Computed values

Formula  Symmetry  System  Method  Remark  Result  experiment
tetragonal TiTa2Cr  P4/mmm, tetragonal  -  DFT-PBEsol  -  DOS within ~0.2 eV of E_F 1.513 states/eV per atom; avg. Fermi velocity v_F 3.454 10⁵ m/s  -
MgO  Fm-3m  N on O's site next to interstitial H  DFT-HSE06  N_O–H_i(+4) may not be converged  metastable trap level E_t − E_v (4+/3+) 0.19 eV; metastable trap depth E_c − E_t (4+/3+) 6.35 eV  -
orthorhombic NaMnPdO4  Imma, orthorhombic  -  r2SCAN+SOC  -  MAE/V 1.39 MJ/m³; magnetic anisotropy energy (MAE) 0.72 meV per magnetic atom  -
La3AsO6  Cmc21  -  DFT-HSE06  -  theoretical E_g (direct) 4.45 eV; theoretical band-gap energy (incl. SOC) 4.41 eV  -
rutile stannic oxide  P42/mnm, tetragonal  gold at the tin position (Au(Sn)), in the growth that favours it most  r2SCAN with HSE06 band edges  further charges may be stable  formation energy (charge +1, Fermi level at VBM) 1.31 eV; formation energy (charge -1, Fermi level at VBM) 6.02 eV  -
trigonal LaSi3O2  P-3m1, trigonal  -  DFT-r2SCAN  -  shear modulus 62 GPa; E-modulus 156 GPa  -
Ni3Ge  -  (100) film, about 9 Å thick, with Ru for the outermost Ni  HISS  -  vacuum work function 5.01 eV  -
orthorhombic VNiSi  Pnma, orthorhombic  -  DFT-r2SCAN  -  percent change in lattice parameter a per 1% change in volume 0.27; per cent change in b-axis length for a unit-cell volume change of 1 per cent 0.49; relative change in cell parameter c (%) for a relative volume change of 1% 0.24  -
CrAu8Ga2  C2/m  -  DFT-r2SCAN  -  minimum gold–gallium bond distance d_min 2.66 Å; d_NN(Au–Au) 2.84 Å; minimum chromium–gold bond distance d_min 2.84 Å  -
CoIr7  Fm-3m  -  DFT-r2SCAN  -  J_s 0.35 T; spin polarization of the density of states at the Fermi level -11 %  -
CaLa2YRh  P4/mmm  -  DFT-r2SCAN  -  lanthanum 5d occupation number per atom 2.3; normalized first moment of the occupied La 5d projected density of states about E_F -1.57 eV; lanthanum 4f occupation number per atom 0.2; normalized first moment of the occupied La 4f projected density of states about E_F -1.85 eV; yttrium 4d occupation number per atom 1.7; normalized first moment of the occupied Y 4d projected density of states about E_F -1.44 eV  -
CuSO4  Pnma  -  RPBE  it relaxed far from the starting structure  formation enthalpy -0.88 eV per atom  formation enthalpy -769.86 kJ/mol (298 K)
LaAu4Zn9  I4/mcm  -  DFT-r2SCAN  -  imaginary part of the interband dielectric function at 0.5 eV 119; imaginary part of the interband dielectric function at 0.75 eV 62; imaginary part of the interband dielectric function at 1 eV 37; imaginary part of the interband dielectric function at 1.25 eV 34; imaginary part of the interband dielectric function at 1.5 eV 31; imaginary part of the interband dielectric function at 2 eV 23  -
glassy Si0.73Ba0.21Y0.06O0.542N0.812  -  -  r2SCAN+rVV10  a learned potential made the glass  minimum thermal conductivity κ_min at room temperature from the Cahill model 1.1 W/(m·K); Cahill minimum lattice thermal conductivity κ_min at high temperature 1.2 W/(m·K); longitudinal wave velocity 6.15 km s⁻¹; transverse sound velocity 3.39 km s⁻¹  -
orthorhombic CuTaS3  Pnma, orthorhombic  at 600 K  DFT-r2SCAN  -  50% thermal conductivity accumulation frequency at 100 nm grain size 51 1/cm; 90% thermal conductivity accumulation frequency at 100 nm grain size 118 1/cm  -
GaZrMoO6  P42nm  at 300 K  r2SCAN+U  -  50% thermal conductivity accumulation frequency 89 1/cm; 90% thermal conductivity accumulation frequency 221 1/cm  -